compound  space group  method  result
Zn3Mg2STe4  No. 160  r2SCANh  unit cell volume (hexagonal axes, 30 atoms) 854.7 Å³; volume per atom 28.49 Å³
sodium gold tantalum oxide (Na2AuTaO4)  No. 15  DFT-HSE06  unit cell volume 856.3 Å³; number of atoms in the cell 64; volume per atom 13.38 Å³
K2CdGeS4  I-4  DFT (LDA)  unit cell volume 401.9 Å³; number of atoms in the cell 16
intermetallic LuIr2  No. 227  RPBE  unit cell volume (24 atoms) 432.0 Å³